{"formula": "orthorhombic CsMnTiF7", "sg": "Cmcm", "xc": "PBE+U", "remark": "another spin order may be lower", "total spin moment [μB per formula unit]": 5.0}
{"formula": "orthorhombic Sr3V2MoGe3", "sg": "Pmma", "xc": "r2SCAN", "remark": "the magnetic order is undecided", "total spin moment [μB per formula unit]": 0.13}